Task: estimate the r2SCAN+rVV10, harmonic result for orthorhombic K3SbS4 [Cmc21, No. 36].
Answer: top Γ-point phonon frequency ν_max with the long-range dipole-dipole (LO-TO) correction 388 cm⁻¹

Task: estimate the BLYP result for monoclinic MnWO4 [P2/c, No. 13].
Answer: top Γ-point phonon frequency ν_max with the long-range dipole-dipole (LO-TO) correction 780 cm⁻¹

Task: estimate the r2SCAN, harmonic result for tetragonal SrFe2As2 [I4/mmm, No. 139] (remark: the same as without the splitting, since it is a metal in r²SCAN).
Answer: top Γ-point phonon frequency ν_max with the long-range dipole-dipole (LO-TO) correction 270 cm⁻¹

Q: What does r²SCAN give for cubic Mg3Al2Si3O12 [Ia-3d, No. 230]?
A: The top Γ-point phonon frequency ν_max with the long-range dipole-dipole (LO-TO) correction is 1068 cm⁻¹.